Simulation summary

[HSE06] NaCuTe in P4/nmm: net magnetic moment = 0.00 μB/formula unit